- CrFe₂Rh₃ in Cmmm, no. 65: r²SCAN+SOC spin contribution to the magnetization 1.29 T
- Mn₂Ru₄SiGe in P4/mmm, no. 123: PBEsol+DMFT largest paramagnetic-state d-shell local moment at long times 3.286 μ_B, maximum instantaneous local moment of a d shell 3.506 μ_B
- Co5BeGa4 in P4/mmm, (112) surface: r2SCAN electron work function 4.68 eV
- beta-Sr2SiO4 in P21/c: r2SCAN hole polaron binding energy (Fröhlich model) 378 meV, electron Fröhlich polaron binding energy 140 meV
- Ba₂PbUO₆ in Fm3̄m, no. 225, electrons as charge carriers: HSE06+SOC (remark: The electrons are so heavy that they may hop rather than move in bands, which the calculation assumes) thermopower at 600 K for a doping level of 1e+18 cm⁻³ -1014 μV/K, thermopower at 600 K for a doping level of 1e+19 cm⁻³ -817 μV/K, thermopower at 600 K for a doping level of 1e+20 cm⁻³ -619 μV/K, thermopower at 600 K for a doping level of 1e+21 cm⁻³ -426 μV/K
- Zr₅Sb₃ in P6₃/mcm, no. 193: r2SCAN n(Zr 4d) per atom summed over filled states 3.3, mean energy of the filled zirconium 4d states measured from the Fermi level -2.08 eV, n(Sb 5s) per atom summed over filled states 1.4, mean energy of the filled antimony 5s states measured from the Fermi level -10.55 eV, n(Sb 5p) per atom summed over filled states 3.6, mean energy of the filled antimony 5p states measured from the Fermi level -3.95 eV
- La₃Pt₇Cu₂ in R3̄m, no. 166: r2SCAN Bader partial charge averaged over La sites 1.61 e, Bader partial charge averaged over Pt sites -0.73 e, Bader partial charge averaged over Cu sites 0.15 e
- Bi₁₂NbO₂₀ in I23, no. 197, at 300 K: r2SCAN phonon frequency at which cumulative κ_lat reaches 50% of the total 27 cm⁻¹, phonon frequency at which cumulative κ_lat reaches 90% of the total 118 cm⁻¹
- Na₂NbReO₆ in P2₁/c, no. 14: HSE06 theoretical bandgap 0.35 eV
- LiAg₂ZnCl₆ in P1, no. 1: r2SCAN magnitude of e²qQ/h at the Zn site 11.6 MHz, highest Zn NQR frequency 3.40 MHz
- Y2Ti4Ga3N3 in C2/c: r2SCAN Bader partial charge averaged over Y sites 1.65 e, Bader partial charge averaged over Ti sites 1.45 e, Bader partial charge averaged over Ga sites -1.11 e, Bader partial charge averaged over N sites -1.92 e
- orthorhombic GeS₂, at 600 K: r²SCAN+rVV10 phonon frequency at which cumulative κ_lat reaches 50% of the total 37 cm⁻¹, phonon frequency at which cumulative κ_lat reaches 90% of the total 204 cm⁻¹
- PoO2 in Fm-3m: r²SCAN shifted to the HSE06 gap threshold energy for direct absorption of 10 per micrometer 4.21 eV, direct-transition absorption coefficient α(589 nm) 0.00 per μm, maximum theoretical PV efficiency for a 0.5-micrometer-thick absorber (direct absorption only) 0.0 %
- TlBiMnF₆ in P3̄1c, no. 163: r²SCAN+U Bader partial charge averaged over Tl sites 0.91 e, Bader partial charge averaged over Bi sites 2.23 e, Bader partial charge averaged over Mn sites 1.65 e, Bader partial charge averaged over F sites -0.80 e
- LaAuSb₂ in P4/nmm, no. 129: PBEsol+SOC plasma energy ħω_p along a 4.7 eV, ħω_p,c 1.9 eV
- HfₓPt₁₋ₓSe₂ (x = 0.952) in P3̄m1, no. 164, disordered solid solution: r²SCAN+rVV10 average Hf–Se bond length 2.67 Å, average Pt–Se bond length 2.56 Å
- MgTiPtCu in F4̄3m, no. 216: r2SCAN electronic DOS at the Fermi energy 0.73 per eV per atom
- wurtzite ZnSe: HSE06 theoretical smallest direct gap 2.51 eV, theoretical electronic band gap Eg with SOC included 2.37 eV; vs measured: band gap = 2.8 eV (wurtzite), band gap = 2.8 eV (wurtzite, 300 K, direct)
- Zn4TeSe3 in R3m, Se vacancy, site 3a at 0 0 0.56: r²SCAN+rVV10 with HSE06 band edges (remark: further charges may be stable) zero-phonon line for hole capture in charge state +1 0.91 eV, mean energy of the phonons coupled to hole capture by a centre of charge +1 13 meV, classical hole capture barrier from the configuration coordinate diagram (initial charge +1) 0.00 eV
- (211) bcc V surface, terminated by V over V: r2SCAN isotropic surface stress f (tensile positive) 1.3 N/m
- CuCdAlSe₃ in Cm, no. 8, on the lattice of CuCdAlS3: optB88-vdW theoretical lowest direct bandgap 0.992 eV
- Cs₂Ca₃I₈ in C2/m, no. 12: HSE06 theoretical bandgap 4.97 eV
- NaLiFe(PO₄)F in Pnma, no. 62: r²SCAN+U n(Fe 3d) per atom summed over filled states 6.2, occupied Fe 3d band centre relative to the VBM -3.54 eV, n(P 3p) per atom summed over filled states 1.1, occupied P 3p band centre relative to the VBM -7.01 eV, n(O 2p) per atom summed over filled states 5.1, occupied O 2p band centre relative to the VBM -4.77 eV
- CePd₃Ga₈ in R3̄m, no. 166: r2SCAN net magnetization 0.058 T, spin polarization ratio at the Fermi level 18 %
- FeIn2TiO6 in P1: r²SCAN+U net magnetic moment μ 0.00 μB per atom
- (101) Mn₂B surface in I4/mcm, no. 140, 6.3 Å film: r2SCAN (remark: doubtful: it includes the strain energy of another functional's geometry) specific surface energy 3.79 J/m²
- SrGa₂I₄ in C2/m, no. 12: r²SCAN+rVV10 shifted to the HSE06 gap n∞ 2.23, high-frequency dielectric constant ε∞ 4.97, RI at 589 nm 2.37, optical anisotropy Δn in the long-wavelength limit 0.042, birefringence at 589 nm 0.053, constringence 11
- (112̄0) MgCrF₆ surface in P312, no. 149, 9.6 Å film: PET-OMat-S (machine-learned potential) specific surface energy 0.80 J/m²
- chalcopyrite AgGaSe2 in I-42d: r2SCAN upper limit of the phonon spectrum 263 cm⁻¹, frequency of the highest longitudinal optical (LO) mode at the Γ point 263 cm⁻¹, average phonon frequency 138 cm⁻¹, Debye temp. (from avg. phonon frequency) 264 K, largest frequency gap in the phonon band structure 30 cm⁻¹, zero-point energy (ZPE) 25.6 meV atom⁻¹; vs measured: Debye temperature = 156 K (chalcopyrite)
- Zr₂N in P4₂/mnm, no. 136: r2SCAN crystal density 6.74 g/cm^3, energy relative to competing phases -35 meV atom⁻¹, cohesive energy per atom 6.76 eV atom⁻¹, electronic density of states at the Fermi level N(EF) 0.44 per eV per atom
- BaSr₂In₆O₁₂ in P6̄, no. 174: r2SCAN square root of the per-axis mean-square displacement (MSD) of Ba at 298 K 0.100 Å, square root of the per-axis mean-square displacement (MSD) of Sr at 298 K 0.074 Å, square root of the per-axis mean-square displacement (MSD) of In at 298 K 0.066 Å, square root of the per-axis mean-square displacement (MSD) of O at 298 K 0.082 Å
- K₂LiGaF₆ in Fm3̄m, no. 225, V_Ga: r²SCAN with HSE06 band edges emission FWHM at room temperature for electron capture in charge state -2 1.01 eV